Computed values

When N-terminated diamond (001) contacted by YGa$_{6}$ is calculated with r²SCAN, the γ$_{int}$ is 2.07 J/m2. When Cd on CdZnTe2(110) is calculated with r²SCAN, the γ$_{int}$ is 0.49 J/m2. We ran r²SCAN on Sr on GaN(000-1) and found that its γ$_{int}$ is 0.39 J/m2. We ran r²SCAN on Nb5Si3 on Si(111), with segregated Se and found that its γ$_{int}$ is 1.18 J/m2. We ran r²SCAN on Ni3Ge on diamond(110) and found that its γ$_{int}$ is 4.20 J/m2. When Si (110) contacted by TiAl is calculated with r²SCAN, the γ$_{int}$ is 0.192 J/m2. When Si (110) contacted by TaSi$_{2}$ is calculated with r²SCAN, the γ$_{int}$ is 1.58 J/m2. We ran r²SCAN on 3C-SiC (110) contacted by YPd$_{3}$ and found that its γ$_{int}$ is 1.66 J/m2. We ran r²SCAN on GaP (001) contacted by YPt$_{2}$ and found that its γ$_{int}$ is 0.53 J/m2. When β-Ga$_{2}$O$_{3}$ (001) contacted by WB is calculated with r²SCAN, the γ$_{int}$ is 2.24 J/m2. When NbIr3 on CdZnTe2(001) is calculated with r²SCAN, the γ$_{int}$ is 1.02 J/m2. We ran r²SCAN on BeTe (001) contacted by LaPd$_{3}$ and found that its γ$_{int}$ is -0.22 J/m2.